DFT (r2SCAN) gives Ni3RhAs8 (P2/m) a field gradient Vzz (Rh) of 5.07 ×10²¹ V/m² and a field gradient's asymmetry (Rh) of 0.51.
DFT (r2SCAN) predicts that Na2Cr2PaS6 (C2/m) has a field gradient Vzz (Na) of -0.54 ×10²¹ V/m², a field gradient's asymmetry (Na) of 0.13, a quadrupole coupling size (Na) of 1.36 MHz, a highest NQR line (Na) of 0.683 MHz, a field gradient Vzz (Cr) of -1.27 ×10²¹ V/m² and a field gradient's asymmetry (Cr) of 0.32.
DFT (r2SCAN) predicts that ZnInGaSe2S2 (C2) has a field gradient Vzz (Se) of -19.2 ×10²¹ V/m², a field gradient's asymmetry (Se) of 0.42, a field gradient Vzz (S) of -10.0 ×10²¹ V/m², a field gradient's asymmetry (S) of 0.38, a quadrupole coupling size (S) of 16.8 MHz and a highest NQR line (S) of 8.59 MHz.
DFT (r2SCAN) gives MgZr6Bi2 (P-62m) a field gradient Vzz (Mg) of -0.55 ×10²¹ V/m², a field gradient's asymmetry (Mg) of 0.00, a quadrupole coupling size (Mg) of 2.65 MHz, a highest NQR line (Mg) of 0.794 MHz, a field gradient Vzz (Bi) of 12.5 ×10²¹ V/m² and a field gradient's asymmetry (Bi) of 0.00.
DFT (r2SCAN) gives La6CoIrAu2 (P21/c) a field gradient Vzz (Co) of 4.61 ×10²¹ V/m², a field gradient's asymmetry (Co) of 0.99, a quadrupole coupling size (Co) of 46.8 MHz and a highest NQR line (Co) of 8.96 MHz.
DFT (r2SCAN) gives BaNi2Ge2 (I4/mmm) a field gradient Vzz (Ba) of -9.41 ×10²¹ V/m², a field gradient's asymmetry (Ba) of 0.00, a quadrupole coupling size (Ba) of 53.7 MHz, a highest NQR line (Ba) of 26.8 MHz, a field gradient Vzz (Ni) of 0.83 ×10²¹ V/m² and a field gradient's asymmetry (Ni) of 0.00.
DFT (r2SCAN) predicts that RbPb2P5O15 (Pc) has a field gradient Vzz (Rb) of 3.18 ×10²¹ V/m², a field gradient's asymmetry (Rb) of 0.53, a quadrupole coupling size (Rb) of 10.3 MHz and a highest NQR line (Rb) of 5.36 MHz.
DFT (r2SCAN) gives ScFe4As12 (Im-3) a field gradient Vzz (Sc) of 0.00 ×10²¹ V/m², a field gradient Vzz (Fe) of 5.71 ×10²¹ V/m², a field gradient's asymmetry (Fe) of 0.00, a field gradient Vzz (As) of -15.3 ×10²¹ V/m², a field gradient's asymmetry (As) of 0.47 and a quadrupole coupling size (As) of 115 MHz.